Calculated properties

Ru2FeMn (Pmm2) by DFT (r2SCAN) => volume of the unit cell (4 atoms) 52.12 Å³
ZrGeSiO6 (P2) by DFT (PBEsol) => unit cell volume (Z = 1) 164.3 Å³